Simulation summary

Calculations on Pd4Cu2AgH3 (space group I4mm) with isotropic Eliashberg theory in PBEsol yield an isotropic Eliashberg T_c of 0.0 K. With isotropic Eliashberg theory in r²SCAN, we obtain for SrErS2 (space group R-3m) an isotropic Eliashberg T_c of 0.0 K. With Eliashberg theory (on r²SCAN's linear response, with PBEsol's spin-orbit correction), we obtain for Ta2Ge (space group I4/mcm) (spin-orbit: if heavy) an isotropic Eliashberg T_c of 1.3 K, an anisotropic Migdal–Eliashberg critical temperature T_c (r²SCAN, SOC-corrected where applicable) of 1.7 K, a total EPC strength of 0.54, an α²F-weighted log-average phonon energy from r2SCAN, including any correction for SOC of 12.8 meV, a Sommerfeld coefficient γ (r2SCAN, SOC-corrected where applicable) of 5.39 mJ/(mol K²) and a clean-limit λ_L (r2SCAN, SOC-corrected where applicable) of 90 nm. As measured, Ta2Ge (phase not stated) has a superconducting temperature of 1.6 K. Calculations on Mg4RhPt6Si6 (space group Im-3m) (spin-orbit: if heavy) with Eliashberg theory (on r²SCAN's linear response, with PBEsol's spin-orbit correction) yield an isotropic Eliashberg T_c of 0.0 K, an anisotropic Migdal–Eliashberg critical temperature T_c (r²SCAN, SOC-corrected where applicable) of 0.0 K, a total EPC strength of 0.23, an α²F-weighted log-average phonon energy from r2SCAN, including any correction for SOC of 22.8 meV, a Sommerfeld coefficient γ (r2SCAN, SOC-corrected where applicable) of 9.14 mJ/(mol K²) and a λ × mean-squared phonon energy from r2SCAN (SOC correction included, if any) of 199 meV².